compound	space group	system	functional	result
Cd$_2$SeS	P3m1, #156	temp. 300 K	r²SCAN+rVV10	cubic-to-harmonic force ratio in percent at classical thermal displacements 24; four-phonon scattering as a percentage of all scattering of heat-carrying phonons 41; off-diagonal contribution to lattice thermal conductivity in percent 1
cerium holmium sulfide CeHo$_3$S$_6$	P2$_1$/m, #11	temp. 600 K	r2SCAN	cubic-to-harmonic force ratio in percent at classical thermal displacements 24; four-phonon scattering as a percentage of all scattering of heat-carrying phonons 8; off-diagonal contribution to lattice thermal conductivity in percent 15
tin molybdenum oxide SnMoO$_2$	P2/c, #13	temp. 600 K	r²SCAN+U+rVV10	cubic-to-harmonic force ratio in percent at classical thermal displacements 25; four-phonon scattering as a percentage of all scattering of heat-carrying phonons 26; off-diagonal contribution to lattice thermal conductivity in percent 8
vanadium sulfide V$_3$S$_4$	C2/m, #12	temp. 600 K	r2SCAN	cubic-to-harmonic force ratio in percent at classical thermal displacements 23; four-phonon scattering as a percentage of all scattering of heat-carrying phonons 8; off-diagonal contribution to lattice thermal conductivity in percent 3
Sr$_4$SeS$_3$	C2/m, #12	temp. 300 K	r²SCAN+rVV10	cubic-to-harmonic force ratio in percent at classical thermal displacements 18; four-phonon scattering as a percentage of all scattering of heat-carrying phonons 7; off-diagonal contribution to lattice thermal conductivity in percent 2
CrB-type TaB	-	temp. 300 K	r2SCAN	cubic-to-harmonic force ratio in percent at classical thermal displacements 9; four-phonon scattering as a percentage of all scattering of heat-carrying phonons 18; off-diagonal contribution to lattice thermal conductivity in percent 0.00
Sr3ErRhO6	R-3c	at 600 K	r2SCAN	cubic-to-harmonic force ratio in percent at classical thermal displacements 20; four-phonon scattering as a percentage of all scattering of heat-carrying phonons 8; off-diagonal contribution to lattice thermal conductivity in percent 18
betaII-Li$_3$VO$_4$	-	temp. 300 K	r2SCAN	cubic-to-harmonic force ratio in percent at classical thermal displacements 18; four-phonon scattering as a percentage of all scattering of heat-carrying phonons 7; off-diagonal contribution to lattice thermal conductivity in percent 3
Ag$_2$CdSiTe$_3$Se	Cm, #8	temp. 300 K	r²SCAN+rVV10	cubic-to-harmonic force ratio in percent at classical thermal displacements 23; four-phonon scattering as a percentage of all scattering of heat-carrying phonons 29; off-diagonal contribution to lattice thermal conductivity in percent 20
Mg$_2$Si$_5$N$_8$	Cc, #9	temp. 300 K	r2SCAN	cubic-to-harmonic force ratio in percent at classical thermal displacements 11; four-phonon scattering as a percentage of all scattering of heat-carrying phonons 8; off-diagonal contribution to lattice thermal conductivity in percent 9
potassium cobalt selenide K$_2$CoSe$_2$	Ibam, #72	temp. 300 K	r²SCAN+rVV10	cubic-to-harmonic force ratio in percent at classical thermal displacements 26; four-phonon scattering as a percentage of all scattering of heat-carrying phonons 10; off-diagonal contribution to lattice thermal conductivity in percent 8
rubidium samarium copper selenide RbSm$_2$CuSe$_4$	Cmcm, #63	temp. 300 K	r²SCAN+rVV10	cubic-to-harmonic force ratio in percent at classical thermal displacements 21; four-phonon scattering as a percentage of all scattering of heat-carrying phonons 14; off-diagonal contribution to lattice thermal conductivity in percent 8
rhombohedral P	-	temp. 300 K	r²SCAN+rVV10	cubic-to-harmonic force ratio in percent at classical thermal displacements 16; four-phonon scattering as a percentage of all scattering of heat-carrying phonons 7; off-diagonal contribution to lattice thermal conductivity in percent 1
Cs3V2Cl9	P63/mmc	at 300 K	r²SCAN+U+rVV10	cubic-to-harmonic force ratio in percent at classical thermal displacements 25; four-phonon scattering as a percentage of all scattering of heat-carrying phonons 12; off-diagonal contribution to lattice thermal conductivity in percent 20
MnIn$_2$SeS$_3$	P1, #1	temp. 300 K	r²SCAN+rVV10	cubic-to-harmonic force ratio in percent at classical thermal displacements 20; four-phonon scattering as a percentage of all scattering of heat-carrying phonons 11; off-diagonal contribution to lattice thermal conductivity in percent 1
W7MoSe16	P-6m2	at 600 K	r²SCAN+rVV10	cubic-to-harmonic force ratio in percent at classical thermal displacements 18; four-phonon scattering as a percentage of all scattering of heat-carrying phonons 4
CaTe$_3$O$_8$	C2/c, #15	temp. 600 K	r2SCAN	cubic-to-harmonic force ratio in percent at classical thermal displacements 19; four-phonon scattering as a percentage of all scattering of heat-carrying phonons 9; off-diagonal contribution to lattice thermal conductivity in percent 26
strontium zinc phosphide Sr$_2$ZnP$_2$	Ibam, #72	temp. 600 K	r²SCAN+rVV10	cubic-to-harmonic force ratio in percent at classical thermal displacements 27; four-phonon scattering as a percentage of all scattering of heat-carrying phonons 10; off-diagonal contribution to lattice thermal conductivity in percent 14
monazite-type PbSeO$_4$	-	temp. 300 K	r2SCAN	cubic-to-harmonic force ratio in percent at classical thermal displacements 15; four-phonon scattering as a percentage of all scattering of heat-carrying phonons 19; off-diagonal contribution to lattice thermal conductivity in percent 36
CuCo$_2$(PO$_4$)$_2$	P$\bar{1}$, #2	temp. 600 K	r²SCAN+U	cubic-to-harmonic force ratio in percent at classical thermal displacements 20; four-phonon scattering as a percentage of all scattering of heat-carrying phonons 13; off-diagonal contribution to lattice thermal conductivity in percent 10
LaSeF	P$\bar{6}$m2, #187	temp. 600 K	r2SCAN	cubic-to-harmonic force ratio in percent at classical thermal displacements 21; four-phonon scattering as a percentage of all scattering of heat-carrying phonons 19; off-diagonal contribution to lattice thermal conductivity in percent 3
MnSnS3	Pnma	at 300 K	r²SCAN+rVV10	cubic-to-harmonic force ratio in percent at classical thermal displacements 20; four-phonon scattering as a percentage of all scattering of heat-carrying phonons 15; off-diagonal contribution to lattice thermal conductivity in percent 10
ZnSnSbAs	I2$_1$2$_1$2$_1$, #24	temp. 300 K	r²SCAN+rVV10	cubic-to-harmonic force ratio in percent at classical thermal displacements 18; four-phonon scattering as a percentage of all scattering of heat-carrying phonons 12; off-diagonal contribution to lattice thermal conductivity in percent 1
CaB$_2$S$_4$	Cccm, #66	temp. 600 K	r2SCAN	cubic-to-harmonic force ratio in percent at classical thermal displacements 21; four-phonon scattering as a percentage of all scattering of heat-carrying phonons 14; off-diagonal contribution to lattice thermal conductivity in percent 8
SrCdAsH	P63mc	at 300 K	r2SCAN	cubic-to-harmonic force ratio in percent at classical thermal displacements 23; four-phonon scattering as a percentage of all scattering of heat-carrying phonons 7; off-diagonal contribution to lattice thermal conductivity in percent 2
barium magnesium zinc sulfide BaMgZnS$_3$	Cmcm, #63	temp. 300 K	r2SCAN	cubic-to-harmonic force ratio in percent at classical thermal displacements 20; four-phonon scattering as a percentage of all scattering of heat-carrying phonons 10; off-diagonal contribution to lattice thermal conductivity in percent 10
aluminum vanadium oxide AlVO$_4$	Cmcm, #63	temp. 600 K	r2SCAN	cubic-to-harmonic force ratio in percent at classical thermal displacements 18; four-phonon scattering as a percentage of all scattering of heat-carrying phonons 7; off-diagonal contribution to lattice thermal conductivity in percent 7
Al2GeS	I-42d	at 300 K	r2SCAN	cubic-to-harmonic force ratio in percent at classical thermal displacements 18; four-phonon scattering as a percentage of all scattering of heat-carrying phonons 7; off-diagonal contribution to lattice thermal conductivity in percent 1
niobium oxide NbO$_2$	P$\bar{1}$, #2	temp. 600 K	r2SCAN	cubic-to-harmonic force ratio in percent at classical thermal displacements 22; four-phonon scattering as a percentage of all scattering of heat-carrying phonons 9; off-diagonal contribution to lattice thermal conductivity in percent 11
high-temperature clinoenstatite (MgSiO$_3$)	-	temp. 600 K	r2SCAN	cubic-to-harmonic force ratio in percent at classical thermal displacements 19; four-phonon scattering as a percentage of all scattering of heat-carrying phonons 14; off-diagonal contribution to lattice thermal conductivity in percent 22
CdZnSe2	P3m1	at 300 K	r²SCAN+rVV10	cubic-to-harmonic force ratio in percent at classical thermal displacements 23; four-phonon scattering as a percentage of all scattering of heat-carrying phonons 22; off-diagonal contribution to lattice thermal conductivity in percent 1
Ba6Re2ON6	R-3	at 300 K	r2SCAN	cubic-to-harmonic force ratio in percent at classical thermal displacements 24; four-phonon scattering as a percentage of all scattering of heat-carrying phonons 9; off-diagonal contribution to lattice thermal conductivity in percent 11